Computed values

U4Re7Si6 (space group Im-3m) | r2SCAN meta-GGA | shear modulus: 120 GPa | Young's modulus: 303 GPa
Ca7LiGe3H3 (space group Pnma), Ge_i | r²SCAN with HSE06 band edges | ZPL energy for electron capture by the +1 charge state: 0.92 eV | relaxation energy E_rel (electron capture, initial charge +1): 0.24 eV | average phonon energy ⟨ħω⟩ for electron trapping at a defect of charge +1: 33 meV | lower bound on the electron–phonon coupling strength (Huang–Rhys S) for electron capture at defect charge +1: 7.4 | classical barrier for nonradiative electron capture in the +1 charge state: 0.47 eV | PL peak position for radiative electron capture by the +1 charge state: 0.68 eV
RbCsHOCl (space group P1), +0.75% equibiaxial strain in (001) | r2SCAN meta-GGA (remark: without LO-TO splitting) | top zone-centre optical mode: 3781 cm^-1
AlAg2AsSe4 (space group I-4) | r2SCAN meta-GGA | ordinary index of refraction no (E ⊥ c): 3.006 | refractive index nc (E ∥ c): 2.974
Rb2SeI2Cl4 (space group I4/m), Vac_Cl | r²SCAN+rVV10 with HSE06 band edges | ZPL energy for electron capture by the +1 charge state: 1.17 eV | classical barrier for nonradiative electron capture in the +1 charge state: 0.01 eV
In2CaP2 (space group R-3m), at T = 300 K | r²SCAN+rVV10 | phonon frequency at 50% of cumulative κ_lat (grain size 100 nm): 65 cm^-1 | phonon frequency at 90% of cumulative κ_lat (grain size 100 nm): 185 cm^-1
NaKRbAs (space group P6_3mc) | r2SCAN meta-GGA | electron effective mass: 0.14 mₑ
Cs2Gd2Se3S (space group P3m1) | r²SCAN+rVV10 | Vzz at the S nucleus: -0.56 ×10²¹ V/m² | (Vxx − Vyy)/Vzz at the S site: 0.02 | S quadrupolar coupling constant CQ (absolute value): 0.934 MHz | frequency of the uppermost S NQR line: 0.467 MHz